First-principles data

When the compound Pt3Al is calculated with r²SCAN, the volume change on forming from the elements is -4.54 %, the heat of formation is -284.4 kJ/mol, the energy above competing phases is -22.0 kJ/mol, the Young's modulus is 226 GPa, the bulk modulus is 241 GPa and the shear modulus is 84 GPa. We ran r²SCAN on Fe3Sn2 in which nickel replaces 1 of 12 iron atoms and found that its volume change on forming from the elements is -8.85 %, its heat of formation is 0.000118 eV/atom and its energy above competing phases is 0.029 eV/atom.